Calculated properties

VASP (PBEsol) predicts that ZnTe grown at 550 °C (anion share 1) with Li at a doping level of 10^18.02 cm⁻³ has a log₁₀ of the free-hole density n_h in cm⁻³ of 18.32, an acceptor depth of 0.0447 eV and a solute supersaturation Δμ of -0.586 eV.
Our DFT code (r2SCAN) gives GaAs grown at 875 °C (anion share 0.6) with Be at a doping level of 10^19 cm⁻³ a log₁₀ of the free-hole density n_h in cm⁻³ of 19.00, an acceptor depth of 0.0202 eV, a base-10 logarithm of the equilibrium solubility in cm⁻³ of 20.75 and a solute supersaturation Δμ of -0.928 eV.
VASP (PBEsol with hybrid band edges) gives WS2 doped to 10^20.52 cm⁻³ with niobium, grown at 1075 °C in 10^−1 bar of hydrogen with the anion chemical potential a fraction 0.8 of the way from the anion-poor to the anion-rich limit, and subsequently annealed at 1050 °C (remark: hydrogen from H2 or its compound with the anion, whichever gives it the lower chemical potential) a log₁₀ of the free-hole density n_h in cm⁻³ of 20.52, an acceptor depth of 0.186 eV, a base-10 logarithm of the equilibrium solubility in cm⁻³ of 20.48 and a solute supersaturation Δμ of 0.0250 eV.
Our DFT code (r2SCAN) gives SnS grown at 700 °C (anion share 1) with Tl at a doping level of 10^19.25 cm⁻³ a log₁₀ of the free-hole density n_h in cm⁻³ of 20.41, a log10 of the number of compensating elementary charges per cm³ of 15.7 and a solute supersaturation Δμ of -0.364 eV.
VASP (PBEsol with hybrid band edges) gives CuAlS2 (dopant: Be, doping density: 10^18.6/cm³, growth: 450 °C at anion share 0.8 and Cu share 0.5) a log₁₀ of the free-hole density n_h in cm⁻³ of 10.70, a log10 of the number of compensating elementary charges per cm³ of 18.31 and a solute supersaturation Δμ of 0.00672 eV.
VASP (PBEsol) gives GaSb doped to 10^18.7 cm⁻³ with zinc, grown at 400 °C in 10^−1 bar of hydrogen with the anion chemical potential a fraction 0.6 of the way from the anion-poor to the anion-rich limit, and subsequently annealed at 400 °C a log₁₀ of the free-hole density n_h in cm⁻³ of 18.89, an acceptor depth of 0.0105 eV and a solute supersaturation Δμ of -0.646 eV.
Our DFT code (r2SCAN) gives GaAs grown at 550 °C (anion share 1) with Zn at a doping level of 10^19.7 cm⁻³ a log₁₀ of the free-hole density n_h in cm⁻³ of 19.70, an acceptor depth of 0.0222 eV and a solute supersaturation Δμ of -0.0268 eV.
HSE (33% exact exchange) defect energies in mass action gives SnSe, doped with 10^18.55 cm⁻³ Na, grown at 300 °C with anion share 1 a log₁₀ of the free-hole density n_h in cm⁻³ of 18.56, a log10 of the number of compensating elementary charges per cm³ of 12.57, a base-10 logarithm of the equilibrium solubility in cm⁻³ of 18.76 and a solute supersaturation Δμ of -0.0480 eV.
VASP (PBEsol) predicts that BP grown at 1100 °C (anion share 0.25) with Be at a doping level of 10^19 cm⁻³ has a log₁₀ of the free-hole density n_h in cm⁻³ of 18.87, a base-10 logarithm of the equilibrium solubility in cm⁻³ of 19.76 and a solute supersaturation Δμ of -0.338 eV.